HSE predicts that the (110) surface plane of Rh7In3 (C2/m, No. 12) (7.7 Å film) (remark: doubtful: it includes the strain energy of another functional's geometry) has a surface formation energy of 1.83 J/m2. rMS-RPBEl predicts that CaGaPb (P63/mmc) has a formation energy per atom of -0.42 eV atom⁻¹. LDA gives Pb3YTe4 (Cmmm, No. 65) (remark: doubtful: it includes the strain energy of another functional's geometry) a formation energy per atom of -0.57 eV atom⁻¹. r2SCAN with HSE06's shift predicts that glassy (La2O3)0.5(Y2O3)0.5 (remark: a learned potential made the glass) has a calculated Tauc bandgap Eg of 5.01 eV and a n (λ = 633 nm) of 2.031. r2SCAN+U predicts that InCrF6 (R-3, No. 148) has a site-projected magnetic moment of Cr of 2.42 μB. r²SCAN gives Mg3Rh2Cu (P4/mmm, No. 123) a bare plasma frequency ωpl of 5.31 eV, an RMS Fermi velocity of 7.07 ×10⁵ m/s, a bulk resistivity × electron mean free path of 12.9 ×10⁻¹⁶ Ω m², a smallest intraband plasma frequency of 5.18 eV, a ħω_p (max) of 5.57 eV and a product of bulk resistivity and mean free path (ρ0λ) along the optimal axis of 12.9 ×10⁻¹⁶ Ω m². r²SCAN predicts that MgAg2ZnGa (P3m1) has an average net Bader charge per Mg atom of 1.57 e, an average net Bader charge per Ag atom of -0.90 e, an average net Bader charge per Zn atom of 0.18 e and an average net Bader charge per Ga atom of 0.06 e. r2SCAN+U+rVV10 gives Ag2MnCl6 (R-3, No. 148) a silver electric field gradient (Vzz) of 7.35 ×10²¹ V/m², a η of the EFG at Ag of 0.00, a manganese electric field gradient (Vzz) of 0.087 ×10²¹ V/m², a η of the EFG at Mn of 0.00, an abs(CQ) for Mn of 0.693 MHz and a frequency of the uppermost Mn NQR line of 0.208 MHz. r2SCAN+rVV10 predicts that Fm-3m ThN(111) on P212121 As2O5(101) (remark: this method failed a lab check: work of separation) has a work of separation of 8.62 J/m2. r²SCAN predicts that CaTeO4 (P21/c) has a calcium electric field gradient (Vzz) of 6.21 ×10²¹ V/m², a η of the EFG at Ca of 0.65, an abs(CQ) for Ca of 6.12 MHz, a frequency of the uppermost Ca NQR line of 1.25 MHz, a tellurium electric field gradient (Vzz) of -29.2 ×10²¹ V/m² and a η of the EFG at Te of 0.10. r²SCAN predicts that BaBiO(BO3) (Pnma) (at 300 K) has a grain-interior phonon thermal conductivity parallel to a at 100 nm grain size of 0.96 W/m-K, a single-grain lattice thermal conductivity κl (b axis, 100 nm grain) of 3.5 W/m-K and a κL ∥ c (within one 100 nm grain) of 1.1 W/m-K. r²SCAN gives the (001) surface plane of NbWMo2C2 (P2_1, No. 4) (18.2 Å film) an average DOS within approximately ±0.2 eV of the Fermi level of 0.578 states/eV per atom. r2SCAN+U+rVV10 shifted to the HSE06 gap predicts that Mg3VI8 (R-3m) has a threshold energy for direct absorption of 1 per micrometer of 4.52 eV, a calculated excess of the optical onset over the energy gap of 0.72 eV, a threshold energy for direct absorption of 10 per micrometer of 5.18 eV, a direct optical absorption coefficient α at λ = 589 nm of 0.00 per μm and a maximum theoretical PV efficiency for a 0.5-micrometer-thick absorber (direct absorption only) of 0.0 %. r2SCAN+rVV10 predicts that YSb4Te7 (P-3m1) has a real part of the dielectric constant at a wavelength of 633 nm of 15 and an imaginary relative permittivity (2nk) at 633 nm of 34. r2SCAN+rVV10 with HSE06 band edges gives a substitutional F impurity at the Te site in ZnBeTe2 (Pmn2_1, No. 31) (site 2a at 0 0.1 0.38) a no-phonon line energy for hole trapping by the defect in charge state 0 of 1.36 eV, a reorganisation energy λ for hole capture by a centre of charge 0 of 0.97 eV, an avg. phonon energy (h⁺ capture at q = 0) of 16 meV, a lower-bound estimate of the Huang–Rhys parameter S for hole trapping in charge state 0 of 62.3 and a classical barrier ΔEb for non-radiative hole capture in the 0 charge state of 0.04 eV. OFR2 predicts that Co3Ni (R-3m) (+3% biaxial strain in the (0001) plane) has a total magnetic moment per atom of 1.43 Bohr magnetons per atom. r²SCAN gives Tl2Mn2TiSe4 (C2/m, No. 12) an energy above the hull (EAH) of 31 meV atom⁻¹, a cohesive energy per atom of 3.68 eV atom⁻¹, a mass per unit volume of 6.69 g/cm³ and a ΔHf (incl. SOC) of -0.827 eV atom⁻¹. r2SCAN+rVV10 gives rhodium(111) grown on vanadium pentoxide (001) a closest atomic contact across the interface of 1.91 Å and an interfacial dipole energy of -2.07 eV. r²SCAN gives La5Ni (Cm, No. 8) a calculated electronic band gap of 0.00 eV. r²SCAN gives La2Ru7B8 (P4_2/m, No. 84) a closest B–B contact distance of 1.80 Å, a Ru–B nearest-neighbor distance of 2.06 Å and a La–Ru nearest-neighbor distance of 3.10 Å. r2SCAN+rVV10 predicts that the (112) surface plane of TlBi7O8Cl8 (P4mm, No. 99) has a surface formation energy of 0.61 J/m2. r²SCAN predicts that MgTe (Fm-3m, No. 225) has a total magnetic moment per atom of 0.00 Bohr magnetons per atom. r2SCAN+rVV10 with HSE06 band edges gives a C vacancy in C14H6K2O18Tb2 (P-1, No. 2) (site 2i at 0.47 0.66 0.96) (remark: further charges may be stable; 4f levels left out) a transition level ε(+/0) measured from the VBM of 0.99 eV and a donor ionization energy (+/0) of 3.54 eV. HSE predicts that RuIn3 (P4_2/mnm, No. 136) has a calculated minimum direct energy gap of 1.08 eV.